Q: What does r2SCAN give for orthorhombic Al5Br2La4 in Cmmm?
A: The ρ × λ (worst axis) is 69.0 ×10⁻¹⁶ Ω m².

Q: What does r2SCAN give for tetragonal B2Ru5Sc2Sn in P4/mbm?
A: The ρ × λ (worst axis) is 23.4 ×10⁻¹⁶ Ω m².

Task: estimate the r2SCAN result for orthorhombic HfTaW14 in Cmmm.
Answer: ρ × λ (worst axis) 12.4 ×10⁻¹⁶ Ω m²

Task: estimate the r2SCAN result for monoclinic Au6Hf2Pd in C2/m.
Answer: ρ × λ (worst axis) 32.8 ×10⁻¹⁶ Ω m²

Q: What does r2SCAN give for orthorhombic Pt2SiY in Pnma?
A: The ρ × λ (worst axis) is 36.4 ×10⁻¹⁶ Ω m².

Q: What does r2SCAN give for monoclinic Hf2MnSi2 in C2/m?
A: The ρ × λ (worst axis) is 48.9 ×10⁻¹⁶ Ω m².

Task: estimate the r2SCAN result for monoclinic MnNi3 in C2/m.
Answer: ρ × λ (worst axis) 12.9 ×10⁻¹⁶ Ω m² and current spin polarisation P 58 %

Q: What does r2SCAN give for tetragonal Al2InMg in P4mm?
A: The ρ × λ (worst axis) is 9.20 ×10⁻¹⁶ Ω m².

Task: estimate the r²SCAN+rVV10 result for Ti2NbSe6 in C2/m.
Answer: ρ × λ (worst axis) 206 ×10⁻¹⁶ Ω m²

Q: What does r2SCAN give for monoclinic GeHf2Zn in P21/m?
A: The ρ × λ (worst axis) is 38.0 ×10⁻¹⁶ Ω m².

Task: estimate the r2SCAN result for monoclinic GePSc4Te2 in P2/m.
Answer: ρ × λ (worst axis) 38.4 ×10⁻¹⁶ Ω m²

Q: What does r2SCAN give for hexagonal IrMg3Pd2Sn3 in P-62m?
A: The ρ × λ (worst axis) is 23.7 ×10⁻¹⁶ Ω m².

Task: estimate the r2SCAN result for rhombohedral IrPdRh2 in R-3m.
Answer: ρ × λ (worst axis) 6.05 ×10⁻¹⁶ Ω m²

Task: estimate the r2SCAN result for Y2Ir3Ge5 in Ibam.
Answer: ρ × λ (worst axis) 33.1 ×10⁻¹⁶ Ω m²

Q: What does r²SCAN+rVV10 give for orthorhombic Ag2GeSbSe4 in Pmn21?
A: The ρ × λ (worst axis) is 22.5 ×10⁻¹⁶ Ω m².

Q: What does r2SCAN give for monoclinic AlZn in Cm?
A: The ρ × λ (worst axis) is 6.90 ×10⁻¹⁶ Ω m².